First-principles data

Hole carriers in ZnInAsTe (space group R3m, #160) was studied in HSE06+SOC, where its Seebeck coefficient α for a doping density of 1e+18/cm³ at 900 K equals 559 μV/K, its Seebeck coefficient α for a doping density of 1e+19/cm³ at 900 K equals 412 μV/K, its Seebeck coefficient α for a doping density of 1e+20/cm³ at 900 K equals 224 μV/K and its Seebeck coefficient α for a doping density of 1e+21/cm³ at 900 K equals 91 μV/K.

Holes in Ca3SiN3F (space group C2/c) was studied in r2SCAN+SOC, where its Seebeck coefficient α for a doping density of 1e+18/cm³ at 900 K equals 816 μV/K, its Seebeck coefficient α for a doping density of 1e+19/cm³ at 900 K equals 618 μV/K, its Seebeck coefficient α for a doping density of 1e+20/cm³ at 900 K equals 420 μV/K and its Seebeck coefficient α for a doping density of 1e+21/cm³ at 900 K equals 224 μV/K.

Hole carriers in Ca4SeS3 (space group P4/mmm, #123) was studied in r2SCAN+SOC, where its Seebeck coefficient α for a doping density of 1e+18/cm³ at 900 K equals 658 μV/K, its Seebeck coefficient α for a doping density of 1e+19/cm³ at 900 K equals 460 μV/K, its Seebeck coefficient α for a doping density of 1e+20/cm³ at 900 K equals 269 μV/K and its Seebeck coefficient α for a doping density of 1e+21/cm³ at 900 K equals 116 μV/K.

Holes in Li5SbO5 (space group C2/m) was studied in HSE06+SOC, where its Seebeck coefficient α for a doping density of 1e+18/cm³ at 900 K equals 848 μV/K, its Seebeck coefficient α for a doping density of 1e+19/cm³ at 900 K equals 650 μV/K, its Seebeck coefficient α for a doping density of 1e+20/cm³ at 900 K equals 452 μV/K and its Seebeck coefficient α for a doping density of 1e+21/cm³ at 900 K equals 259 μV/K.

Within r2SCAN+SOC, hole carriers in BaNiN3 (space group C2/m, #12) (remark: The undoped crystal's own electrons and holes change the coefficient by 10 μV/K or more up to 10¹⁹ per cm³ at 600 K and up to 10²⁰ at 900 K, and the second set's often at heavier doping and lower temperature too. Those values, of which some even have their sign reversed, hang on the gap, and on giving electrons and holes the same relaxation time. r2SCAN usually makes a gap too narrow. HSE06 gives these bands a gap of 1.66 eV; The holes are so heavy that they may hop rather than move in bands, which the calculation assumes) is found to have a Seebeck coefficient α for a doping density of 1e+18/cm³ at 900 K of -53 μV/K, a Seebeck coefficient α for a doping density of 1e+19/cm³ at 900 K of -26 μV/K, a Seebeck coefficient α for a doping density of 1e+20/cm³ at 900 K of 194 μV/K and a Seebeck coefficient α for a doping density of 1e+21/cm³ at 900 K of 221 μV/K.

Within r2SCAN+SOC, electrons in the conduction band of orthorhombic SrSnO3 (space group Pnma, #62) is found to have a Seebeck coefficient α for a doping density of 1e+18/cm³ at 900 K of -506 μV/K, a Seebeck coefficient α for a doping density of 1e+19/cm³ at 900 K of -310 μV/K and a Seebeck coefficient α for a doping density of 1e+20/cm³ at 900 K of -134 μV/K.

Electrons in the conduction band of Sr4GaTaO8 (space group Cmmm, #65) was studied in r2SCAN+SOC, where its Seebeck coefficient α for a doping density of 1e+18/cm³ at 900 K equals -730 μV/K, its Seebeck coefficient α for a doping density of 1e+19/cm³ at 900 K equals -532 μV/K, its Seebeck coefficient α for a doping density of 1e+20/cm³ at 900 K equals -337 μV/K and its Seebeck coefficient α for a doping density of 1e+21/cm³ at 900 K equals -161 μV/K.

Within r2SCAN+SOC, hole carriers in ZnCl2 (space group I-42d, #122) is found to have a Seebeck coefficient α for a doping density of 1e+18/cm³ at 900 K of 828 μV/K, a Seebeck coefficient α for a doping density of 1e+19/cm³ at 900 K of 630 μV/K, a Seebeck coefficient α for a doping density of 1e+20/cm³ at 900 K of 432 μV/K and a Seebeck coefficient α for a doping density of 1e+21/cm³ at 900 K of 239 μV/K.

Within HSE06+SOC, hole carriers in AgPSe (space group Pnma, #62) is found to have a Seebeck coefficient α for a doping density of 1e+18/cm³ at 900 K of -53 μV/K, a Seebeck coefficient α for a doping density of 1e+19/cm³ at 900 K of -42 μV/K, a Seebeck coefficient α for a doping density of 1e+20/cm³ at 900 K of 53 μV/K and a Seebeck coefficient α for a doping density of 1e+21/cm³ at 900 K of 62 μV/K.

Electrons in the conduction band of pentahydrite (MgSO4·5H2O) was studied in r2SCAN+SOC, where its Seebeck coefficient α for a doping density of 1e+18/cm³ at 900 K equals -552 μV/K, its Seebeck coefficient α for a doping density of 1e+19/cm³ at 900 K equals -355 μV/K and its Seebeck coefficient α for a doping density of 1e+20/cm³ at 900 K equals -170 μV/K.

Holes in Rb3(B12H12)Br (space group R-3m) was studied in r2SCAN+SOC, where its Seebeck coefficient α for a doping density of 1e+18/cm³ at 900 K equals 789 μV/K, its Seebeck coefficient α for a doping density of 1e+19/cm³ at 900 K equals 591 μV/K, its Seebeck coefficient α for a doping density of 1e+20/cm³ at 900 K equals 392 μV/K and its Seebeck coefficient α for a doping density of 1e+21/cm³ at 900 K equals 191 μV/K.

Hole carriers in Cs2LiPO4 (space group Cmc2_1, #36) was studied in r2SCAN+SOC (remark: The holes are so heavy that they may hop rather than move in bands, which the calculation assumes), where its Seebeck coefficient α for a doping density of 1e+18/cm³ at 900 K equals 860 μV/K, its Seebeck coefficient α for a doping density of 1e+19/cm³ at 900 K equals 661 μV/K, its Seebeck coefficient α for a doping density of 1e+20/cm³ at 900 K equals 463 μV/K and its Seebeck coefficient α for a doping density of 1e+21/cm³ at 900 K equals 266 μV/K.